formula; symmetry; theory; result
HgCuKCl5; C2/c; r2SCAN+U+rVV10; magnetization M 0.00 μ_B/atom
Rh3Ni3Nb2; Pmmm; r²SCAN; interband ε_2 averaged over 800–2500 nm 38